Calculated properties

1. tetragonal BaYPt2 (P4/mmm, #123): r2SCAN density of states within about 0.2 eV of the Fermi level 0.446 states/eV per atom, mean Fermi velocity 5.977 10⁵ m/s, Drude plasma energy (mean over directions) 4.759 eV, Drude plasma energy (in the basal plane) 5.164 eV, Drude plasma energy (along c) 3.823 eV, resistivity times mean free path, ρλ (mean over directions) 15.80 10⁻¹⁶ Ω m²
2. TiSeTe (P3m1): MS2 density of states within about 0.2 eV of the Fermi level 0.362 states/eV per atom, mean Fermi velocity 3.476 10⁵ m/s
3. tetragonal MnFe4Co4Ni (P4mm, #99), -1.5% uniaxial deformation along [110]: r2SCAN density of states within about 0.2 eV of the Fermi level 0.832 states/eV per atom, spin polarisation near the Fermi level -56.16 %, largest spin moment on one atom 3.073 μB
4. tetragonal CaMg2Zn3 (P4/mmm, #123): optPBE-vdW density of states within about 0.2 eV of the Fermi level 0.392 states/eV per atom
5. tetragonal Ti5RhSb2 (101) surface (I4/mcm, #140), 9.2 Å thick film: r2SCAN density of states within about 0.2 eV of the Fermi level 1.110 states/eV per atom
6. tetragonal Ti2RuSi2 (100) surface (P4/mbm, #127), 12.3 Å thick film: r2SCAN density of states within about 0.2 eV of the Fermi level 0.635 states/eV per atom
7. BaO4 (C2/c): vdW-DF-cx density of states within about 0.2 eV of the Fermi level 1.203 states/eV per atom
8. orthorhombic WMoRuCu (Pmm2, #25): PBEsol density of states within about 0.2 eV of the Fermi level 0.749 states/eV per atom, mean Fermi velocity 3.937 10⁵ m/s